Simulation summary

BaF6MnSn (P3) | r2SCAN+U (remark: without LO-TO splitting) | maximum zone-center phonon frequency (no LO-TO splitting): 420 cm^-1
CoPt2Al4 (R-3m), -1.2% biaxial strain in the (0001) plane | MACE-MPA-0 (machine-learned potential) (remark: without LO-TO splitting) | maximum zone-center phonon frequency (no LO-TO splitting): 330 cm^-1
Hg4SSe3 (R-3m) | r2SCAN meta-GGA (remark: without LO-TO splitting) | maximum zone-center phonon frequency (no LO-TO splitting): 184 cm^-1
GeSnTe3 (P-31m) | r2SCAN+rVV10 (remark: without LO-TO splitting) | maximum zone-center phonon frequency (no LO-TO splitting): 276 cm^-1
CuF6Pd2 (P4_2/mnm) | r2SCAN meta-GGA (remark: has imaginary modes; without LO-TO splitting) | maximum zone-center phonon frequency (no LO-TO splitting): 468 cm^-1
STe4Zn5 (R3m), +2.25% shear strain between [11-20] and [0001] | HSE06 hybrid DFT (remark: without LO-TO splitting) | maximum zone-center phonon frequency (no LO-TO splitting): 305 cm^-1
C6H8N2O2 (P21/c), at 6 GPa | HSE06+D3(BJ) (remark: without LO-TO splitting) | maximum zone-center phonon frequency (no LO-TO splitting): 3252 cm^-1
C3La2W2 (C2/m) | SevenNet-l3i5 (machine-learned potential) (remark: without LO-TO splitting) | maximum zone-center phonon frequency (no LO-TO splitting): 649 cm^-1
GaAl3N2As2 (P3m1) | HSE06 hybrid DFT (remark: without LO-TO splitting) | maximum zone-center phonon frequency (no LO-TO splitting): 712 cm^-1
Ga5P3Sb2 (R3m), +3% biaxial strain in the (11-20) plane | r2SCAN meta-GGA (remark: without LO-TO splitting) | maximum zone-center phonon frequency (no LO-TO splitting): 340 cm^-1
MoPt2-type Ni2V, +1% uniaxial strain along [001] | r2SCAN meta-GGA (remark: without LO-TO splitting) | maximum zone-center phonon frequency (no LO-TO splitting): 278 cm^-1
Cd2MgO6W (R3), +4.5% shear strain between [0001] and [11-20] | GGA-PBEsol (remark: without LO-TO splitting) | maximum zone-center phonon frequency (no LO-TO splitting): 801 cm^-1